Computed values

r2SCAN + SOC gives TlMnF4 (C2/c) a net spin magnetization of 0.51 T.
vdW-DF3-opt2 predicts that Sc5SnBi4 (I4/m) has a calculated energy band gap of 0.00 eV.
HSE06 + SOC gives holes in Rb2SrCr2O8 (R-3m) a peak thermoelectric power factor per relaxation time at 300 K of 11 ×10¹⁰ W/(m K² s), a peak thermoelectric power factor per relaxation time at 600 K of 19 ×10¹⁰ W/(m K² s) and a peak thermoelectric power factor per relaxation time at 900 K of 20 ×10¹⁰ W/(m K² s).
r²SCAN gives Gd2RuPt (P4/mmm) a reflectivity (450 nm) of 46 %, a reflectivity (550 nm) of 54 %, a reflectivity (633 nm) of 56 % and a reflectivity (650 nm) of 56 %.